{"formula": "intermetallic CoIrPd", "sg": "Pmmn", "xc": "r2SCAN + SOC", "MAE/V [MJ/m³]": 3.81, "anisotropy energy E_ani [meV per magnetic atom]": 0.96, "μ₀H_a [T]": 16, "κ (magnetic hardness)": 3.56, "upper limit of the energy product [kJ/m³]": 75, "spin magnetization [T]": 0.61}
{"formula": "CsCr₃Se₃ (cesium chromium selenide)", "sg": "P6₃/m", "xc": "r2SCAN + SOC", "MAE/V [MJ/m³]": -0.61, "anisotropy energy E_ani [meV per magnetic atom]": -0.23}
{"formula": "intermetallic Fe₂Co₃", "sg": "R-3m", "xc": "r2SCAN + SOC", "MAE/V [MJ/m³]": -0.36, "anisotropy energy E_ani [meV per magnetic atom]": -0.025, "spin magnetization [T]": 2.33}
{"formula": "Mn2AuC", "sg": "R-3m", "xc": "r2SCAN + SOC", "MAE/V [MJ/m³]": -2.49, "anisotropy energy E_ani [meV per magnetic atom]": -0.38}
{"formula": "BaZnF6", "sg": "R-3m", "xc": "r2SCAN + SOC", "MAE/V [MJ/m³]": -0.012, "anisotropy energy E_ani [meV per magnetic atom]": -0.0087}
{"formula": "intermetallic Fe₆Pd₁₂Cu", "sg": "R-3", "xc": "r2SCAN + SOC", "MAE/V [MJ/m³]": -0.19, "anisotropy energy E_ani [meV per magnetic atom]": -0.054, "spin magnetization [T]": 1.01}
{"formula": "CaCrF₄ (calcium chromium fluoride)", "sg": "I4/mcm", "xc": "r2SCAN + SOC", "MAE/V [MJ/m³]": -0.44, "anisotropy energy E_ani [meV per magnetic atom]": -0.22, "spin magnetization [T]": 0.60}
{"formula": "CrCo₂ZnC (chromium cobalt zinc carbide)", "sg": "P4/mmm", "xc": "r2SCAN + SOC", "MAE/V [MJ/m³]": -1.25, "anisotropy energy E_ani [meV per magnetic atom]": -0.14, "spin magnetization [T]": 0.95}
{"formula": "intermetallic V₅Fe₆Sn", "sg": "Immm", "xc": "r2SCAN + SOC", "MAE/V [MJ/m³]": 0.33, "anisotropy energy E_ani [meV per magnetic atom]": 0.029, "μ₀H_a [T]": 1.9, "κ (magnetic hardness)": 1.45, "upper limit of the energy product [kJ/m³]": 39, "spin magnetization [T]": 0.44}
{"formula": "AgMnS2", "sg": "P63/mmc", "xc": "r2SCAN + SOC", "MAE/V [MJ/m³]": -0.28, "anisotropy energy E_ani [meV per magnetic atom]": -0.14}
{"formula": "CrAuAl2", "sg": "P4/mmm", "xc": "r2SCAN + SOC", "MAE/V [MJ/m³]": 2.67, "anisotropy energy E_ani [meV per magnetic atom]": 1.0}
{"formula": "VRh2Pt", "sg": "P4/mmm", "xc": "r2SCAN + SOC", "MAE/V [MJ/m³]": -1.36, "anisotropy energy E_ani [meV per magnetic atom]": -0.47}